* ZnBeSe2 in Pmn21: r²SCAN m*h,a 0.26 m₀, hole effective mass along c 1.5 m₀, mh* (∥ b) 2.0 m₀
* Ni2Pd9Pt in P4/mmm: r²SCAN mean Ni Bader volume 11.2 Å³, mean Pd Bader volume 14.9 Å³, mean Pt Bader volume 16.9 Å³
* PdHfO4 in Cmmm: r²SCAN compression modulus 225 GPa
* FNa3O4Se in I4/mcm: GGA-PBEsol calculated band gap 3.5 eV
* diamond (C), defect pair of Ge at a substitutional site and Ge at a substitutional site: HSE binding energy Eb (energy released on pairing) for Fermi level at the valence band maximum -2.18 eV, binding energy Eb (energy released on pairing) for Fermi level in the middle of the gap -2.74 eV, binding energy Eb (energy released on pairing) for Fermi level at the conduction band minimum -2.74 eV, binding energy Eb (energy released on pairing) for neutral pair from neutral constituents -2.74 eV
* AgPt in P4/nmm, on the lattice of RuPt: GGA-PBEsol (remark: doubtful) intraband plasma frequency ωp (E ∥ c) 4.780 eV
* P-6m2 WN(10-12)/I4/mmm SrO2(001) contact: r²SCAN+rVV10 with HSE06 band edges (remark: this method failed a lab check: a barrier's change between two metals on one substrate) Schottky barrier to the conduction band 3.51 eV, Schottky barrier to the valence band 1.19 eV
* Tl2NiMn2O6 in R-3: r²SCAN+U+rVV10 Curie temperature TC 21 K, molecular-field ordering temperature 112 K, paramagnetic Curie–Weiss temperature -23 K, magnon bandwidth 30 meV
* Ga4GeS4 in Pa-3: HSEsol (remark: without LO-TO splitting) highest optical phonon frequency at Γ 383 1/cm
* ordered Sr0.5Ca0.5O2 in C2: r²SCAN ΔE_hull 18 meV/atom, cohesive energy 4.65 eV/atom, volumetric mass density 3.83 g/cm^3
* CuHgKS2 in P2/c: r²SCAN+rVV10 formation energy per atom -0.6 eV/atom
* AuPt2Y in I4/mmm: r²SCAN stiffness matrix element C11 212 GPa, stiffness matrix element C12 123 GPa, stiffness matrix element C13 133 GPa, stiffness matrix element C33 229 GPa, stiffness matrix element C44 76.2 GPa, stiffness matrix element C66 83.6 GPa
* As3Ge2Si in C2/m, carriers: holes: HSE06 with spin-orbit coupling where it matters, at 300 K m*_DOS,h (HSE06) 1.79 m₀
* MnRh3Sc2 in Cmmm: r²SCAN μ0M 0.56 T, spin polarization P at the Fermi energy 20 %
* AlIr4Ta3 in P4/mmm: r²SCAN shortest Ir–Al bond length 2.59 angstrom, shortest Ta–Ir bond length 2.79 angstrom
* O12Pb4TiZr3 in P1: r²SCAN mean Pb Bader volume 20.8 Å³, mean Zr Bader volume 10.1 Å³, mean Ti Bader volume 7.1 Å³, mean O Bader volume 13.4 Å³
* CsCl-type AgSc, (110) facet, top layer AgSc, then AgSc: r²SCAN surface energy 1.3 J/m²
* BHf3N3Zr in Pm-3m: r²SCAN electric field gradient Vzz at N 0.19 ×10²¹ V/m², N quadrupolar asymmetry parameter ηQ 0.00, unsigned quadrupole coupling constant (QCC) of N 0.096 MHz, highest pure quadrupole resonance frequency of nitrogen 0.072 MHz
* AlIn3NP3 in P3m1: GGA-PBEsol calculated band gap 0.0 eV
* Sc5SnZn2 in I4/mcm: r²SCAN magnetic moment per atom 0.0 μB/atom
* AgBa2O8P2 in C2/m, at 600 K: r²SCAN third- to second-order force ratio F3/F2 in percent at classical thermal displacements 21, percentage contribution of four-phonon processes to the scattering of heat-carrying phonons 18, percentage of lattice thermal conductivity from wave-like tunnelling 17
* FeIn2SbO7 in Imma: HSE highest Fe on-site moment magnitude within atom-centered spheres 4.06 μ_B
* Hf4MnSb2 in I4/mcm: r²SCAN average Bader charge of Hf 1.13 e, average Bader charge of Mn -1.67 e, average Bader charge of Sb -1.41 e
* PRhTe in P213, at 300 K: r²SCAN phonon frequency below which 50% of the heat is carried for a grain size of 100 nm 90 1/cm, phonon frequency below which 90% of the heat is carried for a grain size of 100 nm 146 1/cm
* ordered Ga0.5Al0.5N in C2/m: PET-MAD-S 1.6 (machine-learned potential) atomic volume 9 Å³/atom
* NiRh5Zn4 in P4/mmm: r²SCAN (remark: metallic, and in good metals electrons carry most of the heat) bulk-to-shear modulus ratio 2.47, longitudinal sound velocity 5.41 km/s, transverse sound velocity 2.78 km/s, average sound velocity 3.11 km/s, Debye temperature θD 392 K, minimum lattice thermal conductivity κ_min 1.1 W/(m·K)
* Ni3Sc2Zn4 in Fmmm: r²SCAN density of electronic states at εF 0.43 per eV per atom
* CdSbS2Br in C2/m, at 300 K: r²SCAN+rVV10 lattice component of thermal conductivity (κl) 1.0 W/(m·K), lattice thermal conductivity without isotope scattering 1.0 W/(m·K), κL at 100 nm grain size 0.89 W/(m·K), phonon thermal diffusivity Dph 0.65 mm²/s, isochoric volumetric heat capacity 1.60 MJ/(m³ K), Cv-weighted anharmonic phonon linewidth as % of frequency 6.3
* GePt2SiSr in P4/nmm: r²SCAN (remark: metallic, and in good metals electrons carry most of the heat) bulk-to-shear modulus ratio 3.19, longitudinal sound velocity 4.13 km/s, transverse sound velocity 1.94 km/s, average sound velocity 2.19 km/s, Debye temperature θD 244 K, minimum lattice thermal conductivity κ_min 0.63 W/(m·K)
* Au3Ag2 in P4/m, neutral Au vacancy (next to 8 Ag and 4 Au), 30-atom cell: r²SCAN D(E) averaged from about 0.4 eV below to about 0.4 eV above EF 0.257 states/eV per atom
* A15 Nb3Sn, +0.8% uniaxial strain along [001]: HISS calculated band gap 0.0 eV; vs experiment: unstrained Nb3Sn (A15, Pm-3n): band gap = 0 eV (a metal, no gap)
* Rb2Cu2PdBr6 in C2/m: r²SCAN+rVV10 electric field gradient Vzz at Rb 2.11 ×10²¹ V/m², Rb quadrupolar asymmetry parameter ηQ 0.84, unsigned quadrupole coupling constant (QCC) of Rb 6.81 MHz, highest pure quadrupole resonance frequency of rubidium 3.79 MHz, electric field gradient Vzz at Cu 9.10 ×10²¹ V/m², Cu quadrupolar asymmetry parameter ηQ 0.20